DFT results

Task: estimate the r²SCAN result for CoFeB (Pmma).
Answer: formation energy relative to the convex hull 18 meV atom⁻¹, cohesive energy (E_coh) 5.43 eV atom⁻¹, total density of states (TDOS) at EF 0.48 per eV per atom, band-structure Sommerfeld coefficient γ_band 3.36 mJ/(mol K²) and ρ 7.68 g/cc

Task: estimate the r²SCAN result for Ni3Sc2Si5 (Ibam).
Answer: formation energy relative to the convex hull 0.0 meV atom⁻¹, cohesive energy (E_coh) 5.26 eV atom⁻¹, total density of states (TDOS) at EF 0.27 per eV per atom, band-structure Sommerfeld coefficient γ_band 6.3 mJ/(mol K²) and ρ 4.87 g/cc

Q: What does r²SCAN give for Sc4Pd2Ga5 (P2/m)?
A: The formation energy relative to the convex hull is 121 meV atom⁻¹, the cohesive energy (E_coh) is 4.19 eV atom⁻¹, the total density of states (TDOS) at EF is 0.51 per eV per atom, the band-structure Sommerfeld coefficient γ_band is 13.3 mJ/(mol K²) and the ρ is 6.17 g/cc.

Q: What does r²SCAN give for Fe11WY (Imm2)?
A: The formation energy relative to the convex hull is 61 meV atom⁻¹, the cohesive energy (E_coh) is 4.82 eV atom⁻¹, the total density of states (TDOS) at EF is 0.61 per eV per atom, the band-structure Sommerfeld coefficient γ_band is 18.6 mJ/(mol K²), the ρ is 8.49 g/cc and the heat of formation with spin-orbit effects included is 0.056 eV atom⁻¹.

Task: estimate the r²SCAN result for V2MoRh (P4/mmm).
Answer: formation energy relative to the convex hull 47 meV atom⁻¹, cohesive energy (E_coh) 5.36 eV atom⁻¹, total density of states (TDOS) at EF 1.03 per eV per atom, band-structure Sommerfeld coefficient γ_band 9.68 mJ/(mol K²) and ρ 8.97 g/cc

Task: estimate the r²SCAN result for PdRh2Si2 (P4/mbm).
Answer: formation energy relative to the convex hull 58 meV atom⁻¹, cohesive energy (E_coh) 5.61 eV atom⁻¹, total density of states (TDOS) at EF 0.37 per eV per atom, band-structure Sommerfeld coefficient γ_band 4.40 mJ/(mol K²) and ρ 9.16 g/cc

Task: estimate the r²SCAN result for HgLiN (F-43m).
Answer: formation energy relative to the convex hull 615 meV atom⁻¹, cohesive energy (E_coh) 1.94 eV atom⁻¹, total density of states (TDOS) at EF 0.05 per eV per atom, band-structure Sommerfeld coefficient γ_band 0.33 mJ/(mol K²), ρ 9.10 g/cc and heat of formation with spin-orbit effects included 0.320 eV atom⁻¹

Q: What does r²SCAN give for AgMg5Se6 (C2/m)?
A: The formation energy relative to the convex hull is 67 meV atom⁻¹, the cohesive energy (E_coh) is 3.39 eV atom⁻¹, the total density of states (TDOS) at EF is 0.44 per eV per atom, the band-structure Sommerfeld coefficient γ_band is 12.5 mJ/(mol K²) and the ρ is 4.69 g/cc.

Task: estimate the r²SCAN result for GaInZnSc (Pmmm).
Answer: formation energy relative to the convex hull 36 meV atom⁻¹, cohesive energy (E_coh) 3.11 eV atom⁻¹, total density of states (TDOS) at EF 0.29 per eV per atom, band-structure Sommerfeld coefficient γ_band 2.72 mJ/(mol K²) and ρ 6.65 g/cc

Q: What does r²SCAN give for ScMgAg (I4mm)?
A: The formation energy relative to the convex hull is 37 meV atom⁻¹, the cohesive energy (E_coh) is 3.02 eV atom⁻¹, the total density of states (TDOS) at EF is 0.68 per eV per atom, the band-structure Sommerfeld coefficient γ_band is 4.83 mJ/(mol K²) and the ρ is 4.76 g/cc.

Task: estimate the r²SCAN result for Cu6Sr2P5 (I4/mmm).
Answer: formation energy relative to the convex hull 13 meV atom⁻¹, cohesive energy (E_coh) 3.91 eV atom⁻¹, total density of states (TDOS) at EF 0.19 per eV per atom, band-structure Sommerfeld coefficient γ_band 5.7 mJ/(mol K²) and ρ 5.75 g/cc

Q: What does r²SCAN give for Sr2Mg3Pt2 (C2/m)?
A: The formation energy relative to the convex hull is 27 meV atom⁻¹, the cohesive energy (E_coh) is 3.55 eV atom⁻¹, the total density of states (TDOS) at EF is 0.45 per eV per atom, the band-structure Sommerfeld coefficient γ_band is 7.42 mJ/(mol K²), the ρ is 6.18 g/cc and the heat of formation with spin-orbit effects included is -0.656 eV atom⁻¹.

Q: What does r2SCAN+rVV10 give for Cu2La3Te7 (Ama2)?
A: The formation energy relative to the convex hull is 46 meV atom⁻¹, the cohesive energy (E_coh) is 4.41 eV atom⁻¹, the total density of states (TDOS) at EF is 0.07 per eV per atom, the band-structure Sommerfeld coefficient γ_band is 2.0 mJ/(mol K²), the ρ is 6.44 g/cc and the heat of formation with spin-orbit effects included is -1.196 eV atom⁻¹.

Task: estimate the r2SCAN+rVV10 result for NbPtTe5 (Cmcm).
Answer: formation energy relative to the convex hull 0.0 meV atom⁻¹, cohesive energy (E_coh) 4.07 eV atom⁻¹, total density of states (TDOS) at EF 0.21 per eV per atom, band-structure Sommerfeld coefficient γ_band 3.50 mJ/(mol K²), ρ 7.81 g/cc and heat of formation with spin-orbit effects included -0.428 eV atom⁻¹

Task: estimate the r²SCAN result for Zn2CuMn (P4/mmm).
Answer: formation energy relative to the convex hull 24 meV atom⁻¹, cohesive energy (E_coh) 2.61 eV atom⁻¹, total density of states (TDOS) at EF 0.33 per eV per atom, band-structure Sommerfeld coefficient γ_band 3.08 mJ/(mol K²) and ρ 7.71 g/cc

Task: estimate the r²SCAN result for Nb10Si3B3 (Fmm2).
Answer: formation energy relative to the convex hull 10 meV atom⁻¹, cohesive energy (E_coh) 6.78 eV atom⁻¹, total density of states (TDOS) at EF 0.24 per eV per atom, band-structure Sommerfeld coefficient γ_band 9.1 mJ/(mol K²) and ρ 7.39 g/cc

Q: What does r²SCAN give for Sn3AlCa4 (Pmm2)?
A: The formation energy relative to the convex hull is 23 meV atom⁻¹, the cohesive energy (E_coh) is 3.37 eV atom⁻¹, the total density of states (TDOS) at EF is 0.25 per eV per atom, the band-structure Sommerfeld coefficient γ_band is 4.64 mJ/(mol K²), the ρ is 3.77 g/cc and the heat of formation with spin-orbit effects included is -0.659 eV atom⁻¹.

Q: What does r2SCAN+rVV10 give for AsTe (Fm-3m)?
A: The formation energy relative to the convex hull is 125 meV atom⁻¹, the cohesive energy (E_coh) is 2.66 eV atom⁻¹, the total density of states (TDOS) at EF is 0.48 per eV per atom, the band-structure Sommerfeld coefficient γ_band is 2.24 mJ/(mol K²), the ρ is 6.63 g/cc and the heat of formation with spin-orbit effects included is 0.124 eV atom⁻¹.

Q: What does r²SCAN give for Pd4Sr2GeP3 (P-4m2)?
A: The formation energy relative to the convex hull is 74 meV atom⁻¹, the cohesive energy (E_coh) is 4.22 eV atom⁻¹, the total density of states (TDOS) at EF is 0.54 per eV per atom, the band-structure Sommerfeld coefficient γ_band is 12.7 mJ/(mol K²) and the ρ is 6.90 g/cc.

Task: estimate the r²SCAN result for Zr2FeCo2 (Immm).
Answer: formation energy relative to the convex hull 85 meV atom⁻¹, cohesive energy (E_coh) 5.30 eV atom⁻¹, total density of states (TDOS) at EF 0.82 per eV per atom, band-structure Sommerfeld coefficient γ_band 9.70 mJ/(mol K²) and ρ 7.58 g/cc

Q: What does r²SCAN give for BaSrAuZn (Amm2)?
A: The formation energy relative to the convex hull is 23 meV atom⁻¹, the cohesive energy (E_coh) is 2.67 eV atom⁻¹, the total density of states (TDOS) at EF is 0.71 per eV per atom, the band-structure Sommerfeld coefficient γ_band is 6.72 mJ/(mol K²), the ρ is 6.21 g/cc and the heat of formation with spin-orbit effects included is -0.499 eV atom⁻¹.

Q: What does r²SCAN give for YIrZn (Cmcm)?
A: The formation energy relative to the convex hull is 16 meV atom⁻¹, the cohesive energy (E_coh) is 4.97 eV atom⁻¹, the total density of states (TDOS) at EF is 0.47 per eV per atom, the band-structure Sommerfeld coefficient γ_band is 3.33 mJ/(mol K²), the ρ is 10.17 g/cc and the heat of formation with spin-orbit effects included is -0.718 eV atom⁻¹.

Task: estimate the r2SCAN+U result for Fe2PbBa3O9 (P-3m1).
Answer: formation energy relative to the convex hull 48 meV atom⁻¹, total density of states (TDOS) at EF 0.14 per eV per atom, band-structure Sommerfeld coefficient γ_band 4.8 mJ/(mol K²), ρ 7.21 g/cc and heat of formation with spin-orbit effects included -2.076 eV atom⁻¹

Task: estimate the r²SCAN result for Ti2RhAl (F-43m).
Answer: formation energy relative to the convex hull 72 meV atom⁻¹, cohesive energy (E_coh) 5.26 eV atom⁻¹, total density of states (TDOS) at EF 0.75 per eV per atom, band-structure Sommerfeld coefficient γ_band 7.12 mJ/(mol K²) and ρ 6.18 g/cc

Q: What does r²SCAN give for YSc2Ni3 (P4/mmm)?
A: The formation energy relative to the convex hull is 32 meV atom⁻¹, the cohesive energy (E_coh) is 4.76 eV atom⁻¹, the total density of states (TDOS) at EF is 0.69 per eV per atom, the band-structure Sommerfeld coefficient γ_band is 9.72 mJ/(mol K²) and the ρ is 5.88 g/cc.

Q: What does r²SCAN give for ThCr2Si2-type Co2LaP2?
A: The formation energy relative to the convex hull is 0.0 meV atom⁻¹, the cohesive energy (E_coh) is 5.04 eV atom⁻¹, the total density of states (TDOS) at EF is 0.49 per eV per atom, the band-structure Sommerfeld coefficient γ_band is 5.70 mJ/(mol K²) and the ρ is 6.64 g/cc.
Experiment gives Co2LaP2 (I4/mmm) a Sommerfeld coefficient of 19 mJ/(mol K²) (single crystal, C/T vs T^2 plot).

Q: What does r²SCAN give for In2AuNa3 (Fd-3m)?
A: The formation energy relative to the convex hull is 4 meV atom⁻¹, the cohesive energy (E_coh) is 2.21 eV atom⁻¹, the total density of states (TDOS) at EF is 0.45 per eV per atom, the band-structure Sommerfeld coefficient γ_band is 6.42 mJ/(mol K²), the ρ is 5.34 g/cc and the heat of formation with spin-orbit effects included is -0.309 eV atom⁻¹.

Task: estimate the r²SCAN result for Hf3C2S (P63/mmc).
Answer: formation energy relative to the convex hull 0.0 meV atom⁻¹, cohesive energy (E_coh) 7.57 eV atom⁻¹, total density of states (TDOS) at EF 0.15 per eV per atom, band-structure Sommerfeld coefficient γ_band 2.10 mJ/(mol K²), ρ 11.61 g/cc and heat of formation with spin-orbit effects included -1.360 eV atom⁻¹

Q: What does r²SCAN give for In2AuTi3 (P4/mmm)?
A: The formation energy relative to the convex hull is 23 meV atom⁻¹, the cohesive energy (E_coh) is 4.04 eV atom⁻¹, the total density of states (TDOS) at EF is 0.45 per eV per atom, the band-structure Sommerfeld coefficient γ_band is 6.30 mJ/(mol K²) and the ρ is 8.51 g/cc.

Task: estimate the r²SCAN result for GaPd2SrSb (P4/nmm).
Answer: formation energy relative to the convex hull 59 meV atom⁻¹, cohesive energy (E_coh) 3.89 eV atom⁻¹, total density of states (TDOS) at EF 0.59 per eV per atom, band-structure Sommerfeld coefficient γ_band 6.95 mJ/(mol K²), ρ 7.56 g/cc and heat of formation with spin-orbit effects included -0.807 eV atom⁻¹

Task: estimate the r²SCAN result for Al2Ni4Sr3 (C2/m).
Answer: formation energy relative to the convex hull 112 meV atom⁻¹, cohesive energy (E_coh) 3.70 eV atom⁻¹, total density of states (TDOS) at EF 0.58 per eV per atom, band-structure Sommerfeld coefficient γ_band 12.33 mJ/(mol K²) and ρ 4.75 g/cc

Q: What does r²SCAN give for URh2Na3S6 (C2/m)?
A: The formation energy relative to the convex hull is 61 meV atom⁻¹, the cohesive energy (E_coh) is 4.32 eV atom⁻¹, the total density of states (TDOS) at EF is 0.06 per eV per atom, the band-structure Sommerfeld coefficient γ_band is 1.8 mJ/(mol K²), the ρ is 5.09 g/cc and the heat of formation with spin-orbit effects included is -1.206 eV atom⁻¹.